Simulation summary

CoFeO(PO₄) in #15 / r2SCAN+rVV10 / net magnetization: 0.0 μB per atom
BaAl₂Se₄ in #97 / DD-r2SCANH with spin-orbit coupling / lowest direct band-to-band transition energy minus band gap in DD-r2SCANH: 0.06 eV
AlB2-type yttrium diboride, +1.5% (101̄0) biaxial strain, out-of-plane dimension fixed / PBEsol / lowest optical phonon frequency at Γ (imaginary shown as negative): 338.8 1/cm / electron-phonon coupling strength λ: 0.394 / electron mean free path (EMFP) at room temperature: 9.267 nm
BaCo₂O₄ in #46 / PBE+U / largest local moment: 2.60 μB / saturation magnetization: 0.00 T / magnetic energy difference ΔE = E_other − EFM (lowest-energy other order): -317 meV per magnetic atom
KTi₂OTe₂ in #123, double counting: fixed, kelvin: 600 / PBEsol+DMFT at 600 K with a fixed double counting, paramagnetic / DMFT spectral gap in the paramagnetic state: 0.0 eV / ratio of the DMFT effective mass to the band mass: 1.7 / electronic specific heat coefficient γ per formula unit from dynamical mean-field theory: 12.8 mJ/(mol K²) / largest persistent on-site moment along one axis in the paramagnetic DMFT solution: 0.5 μB / largest DMFT instantaneous on-site magnetic moment (z component): 1.58 μB
TiAuB in #63 / r2SCAN / volumetric mass density: 11.23 g/cm3 / cohesive energy: 5.48 eV/atom / electronic DOS g(EF): 0.36 per eV per atom
Zr₂Si₂AsTe in #129 / r2SCAN / intrinsic (phonon-limited) resistivity along the easy transport direction at room temperature: 17.43 uOhm cm / resistivity anisotropy ρ_max/ρ_min: 12.55 / ρph(77 K) from Ziman's formula with r2SCAN: 3.03 uOhm cm / phonon-limited (1/ρ)(dρ/dT) at room temperature from r2SCAN: 0.383 % per K / electron transport lifetime τtr at room temperature (Drude model, r2SCAN): 15.3 fs / unscreened plasma frequency ωp from the r²SCAN functional: 3.57 eV
ZnHfTeO6 in R3 / r2SCANh / volume per atom: 12 Å3/atom
Ag₂RuOsO₆ in #74 / r2SCAN / volumetric mass density: 7.69 g/cm3 / cohesive energy: 4.51 eV/atom / electronic DOS g(EF): 0.206 per eV per atom
BaPtZnGa in #160 / PBE (remark: doubtful) / density of states within about 0.4 eV of the Fermi energy: 0.496 states/eV per atom
cesium peroxide in #71, +2.4% (001) biaxial strain, out-of-plane dimension fixed / BLYP+D3 / total energy per atom referenced to zero strain: 4.614 meV atom⁻¹ / half-trace of the in-plane stress tensor (compression negative): 1.031 GPa
La5Cu4P4O4Cl2 in I4/mmm / r2SCAN / net magnetization: 0.0 μB per atom